diamond (carbon), complex of B at a substitutional site and B at a substitutional site; DFT (r2SCAN); lowest calculated energy vs. the NN pair (charge -2, separation 2.52 Å) -1.33 eV; lowest calculated energy vs. the NN pair (charge -2, separation 2.95 Å) -1.51 eV; lowest calculated energy vs. the NN pair (charge -2, separation 3.56 Å) -1.62 eV
monoclinic ZrO2 in P21/c, Ga on Zr's site next to Nb on Zr's site; DFT (r2SCAN); lowest calculated energy vs. the NN pair (charge 0, separation 4.56 Å) 0.22 eV